First-principles data

We ran r²SCAN on BiOF (Pbcm, no. 57) and found that its unit-cell volume (Z = 4) is 176.9 Å³.
We ran r²SCAN on AcNiGe2 (Pmmn, no. 59) and found that its unit-cell volume (Z = 4) is 333.0 Å³ and its volume per atom is 20.81 Å³.
We ran PBE on Zr3TaC4 (Pm-3m) and found that its unit-cell volume (Z = 1) is 100.1 Å³ and its volume per atom is 12.52 Å³.
We ran r²SCAN on Cu2GeSTeSe (P2_1, no. 4) and found that its unit-cell volume (Z = 2) is 264.5 Å³.
We ran LDA on K2SnCl6 (Fm-3m, no. 225) and found that its unit-cell volume (Z = 4) is 891.1 Å³ and its volume per atom is 24.75 Å³.
We ran r²SCAN on VCr2Co5 (I4/mmm, no. 139) and found that its unit-cell volume (Z = 2) is 184.8 Å³.
We ran revTPSS on CuAu-ordered In0.5Ga0.5Sb (P-4m2, no. 115) and found that its unit-cell volume (4 atoms) is 127.4 Å³.
When Sr11Au4In9 (Cmmm, no. 65) is calculated with r²SCAN, the unit-cell volume is 1468 Å³ and the number of formula units Z is 2.
When HfZrS2Te2 (Cm, no. 8) is calculated with rVV10, the unit-cell volume is 330.5 Å³ and the number of formula units Z is 2.
When ScAlN2 (I4_1/amd, no. 141) is calculated with HSEsol, the unit-cell volume is 155.7 Å³, the number of formula units Z is 4 and the volume per atom is 9.730 Å³.
We ran SCAN+rVV10 on Ba2In3Ge (R-3m, no. 166) and found that its unit-cell volume (hexagonal axes, Z = 3) is 517.2 Å³.
We ran r²SCAN on LaTa2Ge2 (I4/mmm, no. 139) and found that its unit-cell volume is 207.0 Å³ and its number of atoms in the cell is 10.
When hcp Mg (P63/mmc) is calculated with PBE+D3, the unit-cell volume is 45.43 Å³ and the number of atoms in the cell is 2.
When Sn2STe (P4/mmm) is calculated with SevenNet-l3i5 (machine-learned potential), the unit-cell volume is 115.3 Å³ and the number of formula units Z is 1.
We ran r²SCAN on VFe4Co (P4/mmm, no. 123) and found that its unit-cell volume is 71.10 Å³ and its number of formula units Z is 1.
When ScPtZn (P-62m, no. 189) is calculated with HSE06, the unit-cell volume (9 atoms) is 157.4 Å³.
When BaPdIn (P-6m2, no. 187) is calculated with HSE06, the unit-cell volume is 91.88 Å³, the number of formula units Z is 1 and the volume per atom is 30.63 Å³.
When Ba4BiTe2Br (I4/mmm, no. 139) is calculated with PET-OMat-S (machine-learned potential), the unit-cell volume (Z = 2) is 710.5 Å³ and the volume per atom is 44.41 Å³.
When Tl2SiTeO6 (P-31c, no. 163) is calculated with r2SCAN+rVV10, the unit-cell volume is 317.4 Å³ and the number of atoms in the cell is 20.
We ran PBEsol on NbWO4 (P-42_1m, no. 113) and found that its unit-cell volume (Z = 2) is 136.5 Å³.
We ran PET-MAD-S 1.6 (machine-learned potential) on tetragonal SrTiO3 and found that its unit-cell volume (20 atoms) is 238.2 Å³ and its volume per atom is 11.91 Å³.
We ran PBEsol on SrCaPt2Ga (Imm2, no. 44) and found that its unit-cell volume (Z = 2) is 218.7 Å³.
We ran PET-MAD-S 1.6+D3(BJ) (machine-learned potential) on Mg4NbSbAs6 (Cm, no. 8) and found that its unit-cell volume is 639.4 Å³ and its number of atoms in the cell is 24.
When Sr3TaO5 (P3, no. 143) is calculated with r²SCAN, the unit-cell volume (Z = 3) is 430.6 Å³.
We ran rMS-RPBEl on Ta2WMo (P4/mmm) and found that its unit-cell volume (4 atoms) is 66.33 Å³.
We ran r²SCAN on Na3Cu2O4 (P2_1/c, no. 14) and found that its unit-cell volume (Z = 4) is 471.6 Å³ and its volume per atom is 13.10 Å³.
We ran mBEEF on TaFePtPd (I-4m2) and found that its unit-cell volume is 115.0 Å³ and its number of atoms in the cell is 8.
We ran r2SCAN+rVV10 on BaGa2SiSe6 (P1, no. 1) and found that its unit-cell volume (Z = 1) is 261.8 Å³.
We ran PBE on Ti2NiAl3 (P63/mmc) and found that its unit-cell volume (12 atoms) is 180.0 Å³.
We ran r²SCAN on Ru4AgPt3Al8 (I4/mmm) and found that its unit-cell volume (32 atoms) is 440.6 Å³ and its volume per atom is 13.77 Å³.
When NaBaCdAs2 (Pmmm, no. 47) is calculated with HSE06, the unit-cell volume is 267.7 Å³ and the number of formula units Z is 2.
When WPdNi4 (F-43m) is calculated with PBEsol, the unit-cell volume is 279.8 Å³ and the number of atoms in the cell is 24.